Calculations on Al₆Au₈Pd (R3̄) with r2SCAN meta-GGA yield a cell volume (hexagonal axes, Z = 3) of 772.7 Å³. With PET-OMAD-S+D3(BJ) (machine-learned potential), we obtain for GaInSSe (P6̄m2) a unit cell volume of 190.2 Å³, a number of atoms in the cell of 8 and a volume per atom of 23.78 Å³. Calculations on Sr₂La₂S₃OCl₂ (Pm) with MACE-MPA-0 (machine-learned potential) yield a cell volume (Z = 1) of 374.1 Å³. Calculations on Al3PSb2 (P3m1) with PET-OMat-S (machine-learned potential) yield a cell volume V of 161.5 Å³, a number of atoms in the cell of 6 and a volume per atom of 26.91 Å³. Calculations on BeNiB (Cmcm) with GGA-PBE yield a conventional cell volume (Z = 4) of 97.68 Å³. With r2SCAN+D4, we obtain for Bi₂S₃ (bismuth sulphide) (P2₁/m) a volume of the unit cell (Z = 2) of 281.5 Å³ and a volume per atom of 28.15 Å³. Calculations on Os₄BaKP₄ (Cmmm) with r2SCAN meta-GGA yield a unit cell volume (Z = 2) of 402.4 Å³. Calculations on rock-salt strontium monotelluride with r2SCAN+rVV10 yield a cell volume (Z = 4) of 296.2 Å³.